First-principles data

r2SCAN gives PtRh2Sc3 (space group P4/mmm) an energy above hull of 13 meV/atom, a cohesive energy of 5.92 eV/atom, a states at Fermi level of 0.50 per eV per atom, an unenhanced Sommerfeld coefficient of 7.02 mJ/(mol K²), a density of 8.75 g/cm³ and a formation energy with spin-orbit coupling of -1.134 eV/atom. r2SCAN predicts that Cr3W4 (space group I4/mmm) has an energy above hull of 172 meV/atom, a cohesive energy of 5.88 eV/atom, a states at Fermi level of 0.36 per eV per atom, an unenhanced Sommerfeld coefficient of 6.02 mJ/(mol K²), a density of 14.73 g/cm³ and a formation energy with spin-orbit coupling of 0.179 eV/atom. r2SCAN gives RbK6NaO (space group P1) an energy above hull of 43 meV/atom, a cohesive energy of 1.46 eV/atom, a states at Fermi level of 0.54 per eV per atom, an unenhanced Sommerfeld coefficient of 11.43 mJ/(mol K²) and a density of 1.18 g/cm³. r2SCAN+rVV10 predicts that MnPtSb6 (space group C2/m) has an energy above hull of 57 meV/atom, a cohesive energy of 3.50 eV/atom, a states at Fermi level of 0.39 per eV per atom, an unenhanced Sommerfeld coefficient of 7.28 mJ/(mol K²), a density of 7.81 g/cm³ and a formation energy with spin-orbit coupling of -0.193 eV/atom. r2SCAN predicts that La2IrAg (space group Pnma) has an energy above hull of 48 meV/atom, a cohesive energy of 5.03 eV/atom, a states at Fermi level of 0.76 per eV per atom, an unenhanced Sommerfeld coefficient of 7.16 mJ/(mol K²), a density of 8.85 g/cm³ and a formation energy with spin-orbit coupling of -0.546 eV/atom. r2SCAN predicts that YCoSi3 (space group Cmmm) has an energy above hull of 9 meV/atom, a cohesive energy of 5.19 eV/atom, a states at Fermi level of 0.51 per eV per atom, an unenhanced Sommerfeld coefficient of 5.95 mJ/(mol K²) and a density of 4.74 g/cm³. r2SCAN predicts that InIr2Mg8 (space group Cm) has an energy above hull of 84 meV/atom, a cohesive energy of 2.97 eV/atom, a states at Fermi level of 0.36 per eV per atom, an unenhanced Sommerfeld coefficient of 9.2 mJ/(mol K²), a density of 5.42 g/cm³ and a formation energy with spin-orbit coupling of -0.198 eV/atom. r2SCAN predicts that Pt5Sr2Si3 (space group Ibam) has an energy above hull of 19 meV/atom, a cohesive energy of 5.57 eV/atom, a states at Fermi level of 0.36 per eV per atom, an unenhanced Sommerfeld coefficient of 8.5 mJ/(mol K²), a density of 10.86 g/cm³ and a formation energy with spin-orbit coupling of -0.946 eV/atom. r2SCAN predicts that Sn9La2Ca (space group P4/mmm) has an energy above hull of 19 meV/atom, a cohesive energy of 3.77 eV/atom, a states at Fermi level of 0.56 per eV per atom, an unenhanced Sommerfeld coefficient of 15.7 mJ/(mol K²), a density of 7.03 g/cm³ and a formation energy with spin-orbit coupling of -0.492 eV/atom. r2SCAN gives Al3Cu2NiHf3 (space group P-62m) an energy above hull of 0.0 meV/atom, a cohesive energy of 5.25 eV/atom, a states at Fermi level of 0.39 per eV per atom, an unenhanced Sommerfeld coefficient of 8.19 mJ/(mol K²), a density of 9.36 g/cm³ and a formation energy with spin-orbit coupling of -0.545 eV/atom. r2SCAN gives CuBa8Si16 (space group Pm) an energy above hull of 31 meV/atom, a cohesive energy of 4.21 eV/atom, a states at Fermi level of 0.16 per eV per atom, an unenhanced Sommerfeld coefficient of 9.2 mJ/(mol K²) and a density of 3.71 g/cm³. r2SCAN+rVV10 gives Ba3Zn2Bi4 (space group C2/m) an energy above hull of 78 meV/atom, a cohesive energy of 2.97 eV/atom, a states at Fermi level of 0.44 per eV per atom, an unenhanced Sommerfeld coefficient of 9.27 mJ/(mol K²), a density of 7.52 g/cm³ and a formation energy with spin-orbit coupling of -0.725 eV/atom.